DFT results

Within G0W0@r2SCAN (with r2SCAN's spin-orbit coupling added), Mg4Se3S [R3m, rhombohedral] is found to have a computed minimum direct band gap (G0W0+SOC) of 4.58 eV and a computed difference between the direct and fundamental band gaps (G0W0+SOC) of 0.00 eV.
The (101) surface of Tb2Ni2Zn [Immm] (ending in Tb over 2 Ni) was studied in r2SCAN meta-GGA, where its work function Φ equals 2.53 eV.
PbZn2SnS4 [Pmmm] was studied in HSE06 hybrid DFT (remark: doubtful: it includes the strain energy of another functional's geometry), where its E_f equals -0.36 eV/atom.
Bi2Zr6Sb [P-62m, hexagonal] was studied in r2SCAN meta-GGA (remark: metallic, and in good metals electrons carry most of the heat), where its Pugh's ratio B/G equals 3.00, its longitudinal wave speed c_L equals 4.28 km s⁻¹, its transverse acoustic velocity equals 2.06 km s⁻¹, its average sound velocity equals 2.31 km s⁻¹, its Debye temperature θ_D equals 240 K and its κ_L,min equals 0.57 W/mK.